compound, symmetry, case, functional, remark, result, experiment
YS2 (yttrium disulfide), "P2_1/c, No. 14", -, DFT (r2SCAN), -, smallest sulfur–sulfur separation d_min 2.14 Å; shortest Y–S bond length 2.77 Å, -
CsUOSe2, "P2_1/m, No. 11", -, hybrid DFT (HSE06), -, max abs(m) in U atomic spheres 0.82 μ_B, -
NaAg2InCl6, "R3, No. 146", -, hybrid DFT (HSE06), -, computed energy gap 3.27 eV, -
ordered Hg0.25Mg0.75Te, "Amm2, No. 38", -, CAM-B3LYP, -, computed energy gap 4.24 eV, -
RbInSnF6, "P312, No. 149", -, DFT (r2SCAN), -, splitting of the top two valence bands 2.78 eV, -
CaO2, C2/c, -3% biaxial strain in the (001) plane, G0W0+BSE, -, binding energy E_bind of the lowest momentum-direct exciton 1.758 eV; n(589 nm) with excitonic effects 1.835, "unstrained CaO2 (tetragonal, I4/mmm): refractive index = 1.895 (at 589 nm)"
Y5GeSi2, "I4/mcm, No. 140", -, DFT (r2SCAN), -, EFG tensor eigenvalue Vzz for Ge 1.87 ×10²¹ V/m²; electric field gradient asymmetry η at the germanium nucleus 0.00; magnitude of CQ(Ge) 8.86 MHz; maximum germanium nuclear quadrupole resonance (NQR) frequency 1.48 MHz; EFG tensor eigenvalue Vzz for Si 2.98 ×10²¹ V/m²; electric field gradient asymmetry η at the silicon nucleus 0.48, -
LaBi2Cu2O4Te2, "I4/mmm, No. 139", -, r²SCAN+rVV10, -, "abs. cross section per particle volume (small sphere in water, 400–700 nm) 8.0 μm²/μm³; abs. cross section per particle volume (small sphere in water, 700–1350 nm) 9.0 μm²/μm³", -
Ba2Lu2O5, "P4/mmm, No. 123", electron carriers, HSE06 + SOC, -, S at carrier concentration 1e+18 cm⁻³ and T = 900 K -593 μV K⁻¹; S at carrier concentration 1e+19 cm⁻³ and T = 900 K -396 μV K⁻¹; S at carrier concentration 1e+20 cm⁻³ and T = 900 K -207 μV K⁻¹; S at carrier concentration 1e+21 cm⁻³ and T = 900 K -73 μV K⁻¹, -
P-3m1 SiTe2(0001) on R-3m RbYS2(10-14), -, -, r²SCAN+rVV10 with HSE06 band edges, this method failed a lab check: a barrier's change between two metals on one substrate, n-SBH 2.54 eV; p-SBH 0.676 eV, -
RbMgAlS3, "Cmcm, No. 63", -, DFT (r2SCAN), -, computed minimum direct band gap 3.55 eV, -
ordered ScSe0.5S0.5, "P6_3/mmc, No. 194", -, DFT (r2SCAN), -, EFG tensor eigenvalue Vzz for S -0.15 ×10²¹ V/m²; electric field gradient asymmetry η at the sulfur nucleus 0.00; magnitude of CQ(S) 0.256 MHz; maximum sulfur nuclear quadrupole resonance (NQR) frequency 0.128 MHz, -
thallium indium sulfide-III, -, hole transport, r²SCAN + SOC, "The undoped crystal's own electrons and holes change the coefficient by 10 μV/K or more up to 10¹⁸ per cm³ at 600 K and up to 10¹⁹ at 900 K, and the second set's often at heavier doping and lower temperature too. Those values hang on the gap, and on giving electrons and holes the same relaxation time. r2SCAN usually makes a gap too narrow. HSE06 gives these bands a gap of 0.82 eV", S at carrier concentration 1e+18 cm⁻³ and T = 300 K 478 μV K⁻¹; S at carrier concentration 1e+19 cm⁻³ and T = 300 K 282 μV K⁻¹; S at carrier concentration 1e+20 cm⁻³ and T = 300 K 104 μV K⁻¹, -
Mg17Cd12, "I-43m, No. 217", (310) surface, DFT (r2SCAN), -, specific surface energy 0.63 J m-2, -
BaCu2O2, "I4_1/amd, No. 141", Fe_Cu center, r²SCAN with HSE06 band edges, -, (2+/1+) level relative to the valence band maximum 0.41 eV; (2+/1+) level's depth below the conduction band minimum 2.17 eV; (1+/0) level relative to the valence band maximum 1.50 eV; (1+/0) level's depth below the conduction band minimum 1.09 eV, -
Fe3AlGe, "R-3m, No. 166", "(01-12) surface, outermost layer FeAl, subsurface 2 Fe", DFT (r2SCAN), -, work function 4.47 eV, -